DFT results

HSEsol predicts that TbScO3 (Pnma) has a unit cell volume (20 atoms) of 240.0 Å³.
GGA-PBEsol gives In2AlGaS4 (I-42m, tetragonal) a cell volume V of 354.7 Å³ and a number of formula units Z of 2.
r2SCAN+rVV10 predicts that AgCuAl2S4 (I-42m, tetragonal) has a volume of the unit cell of 311.8 Å³, a number of atoms in the cell of 16 and a volume per atom of 19.49 Å³.
GGA-PBEsol gives BaGaAl3 (I4mm, tetragonal) a volume of the conventional unit cell of 223.1 Å³, a number of formula units Z of 2 and a volume per atom of 22.31 Å³.
r²SCAN gives Li3AcAs2 (P-3m1, trigonal) a unit-cell volume of 123.3 Å³ and a number of atoms in the cell of 6.
SOGGA predicts that Ti2CoGa3 (P4/mmm) has a volume of the unit cell (Z = 1) of 82.83 Å³.
GGA-PBE predicts that B1 ZrN has a volume of the unit cell (Z = 4) of 97.39 Å³ and a volume per atom of 12.17 Å³.
GGA-PBEsol predicts that Nb2Co2GaBi (I-42d, tetragonal) has a unit-cell volume (Z = 4) of 398.7 Å³.
r2SCAN+rVV10 predicts that CaZrV2O8 (I-4m2, tetragonal) has a volume of the unit cell of 299.3 Å³ and a number of atoms in the cell of 24.
r2SCAN+rVV10 predicts that Cs2CaZn2S4 (C2/m, monoclinic) has a cell volume V (18 atoms) of 469.1 Å³.
r2SCAN+U gives HgCrMoF6 (P-31c, trigonal) a volume of the unit cell (18 atoms) of 392.9 Å³.
BEEF-vdW gives GaAl2As2Sb (Imm2) a volume of the unit cell (12 atoms) of 310.6 Å³ and a volume per atom of 25.89 Å³.
r2SCAN+rVV10 gives BiNiO2F (Imma) a conventional cell volume of 246.8 Å³ and a number of formula units Z of 4.
r2SCAN+rVV10 gives PbSiTe3 (C2/m, monoclinic) a volume of the unit cell of 685.2 Å³ and a number of atoms in the cell of 20.
r2SCAN+rVV10 gives Bi6ZrTe5 (P-3m1, trigonal) a conventional cell volume (12 atoms) of 412.8 Å³ and a volume per atom of 34.40 Å³.
optPBE-vdW predicts that ScGe2BiSe5 (R3m, rhombohedral) has a volume of the unit cell (hexagonal axes, 27 atoms) of 724.0 Å³ and a volume per atom of 26.82 Å³.
r²SCAN predicts that SrIn2As2 (P6_3/mmc, hexagonal) has a cell volume (10 atoms) of 285.1 Å³.
GGA-PBE gives NiAs-type ZrTe a volume of the conventional unit cell (4 atoms) of 95.97 Å³.
GGA-PBEsol gives Sc4SeS4 (C2/m, monoclinic) a cell volume of 351.9 Å³, a number of atoms in the cell of 18 and a volume per atom of 19.55 Å³.
r2SCAN+D3(BJ) predicts that Ti5Nb4 (Fmmm) has a volume of the unit cell (Z = 4) of 614.6 Å³ and a volume per atom of 17.07 Å³.
LDA predicts that Co2NiAl (I-4m2, tetragonal) has a conventional cell volume (Z = 2) of 84.50 Å³ and a volume per atom of 10.56 Å³.
optB88-vdW predicts that TiWTe8 (P422, tetragonal) has a volume of the conventional unit cell of 307.0 Å³ and a number of formula units Z of 1.
MACE-MPA-0+D3(BJ) (machine-learned potential) predicts that LaPtSbO6 (P312) has a cell volume (9 atoms) of 126.0 Å³ and a volume per atom of 14.00 Å³.
SCAN predicts that Mo5Ge3 (P6_3/mcm, hexagonal) has a unit cell volume (16 atoms) of 240.3 Å³.